Cu1 O12 Ru3 (space group R3c) / r2SCAN / vibrational free energy (50 K) 67 meV/atom / vibrational free energy (100 K) 63 meV/atom / vibrational free energy (200 K) 46 meV/atom / vibrational free energy (298 K) 22 meV/atom / vibrational free energy (600 K) -87 meV/atom / vibrational free energy (1000 K) -287 meV/atom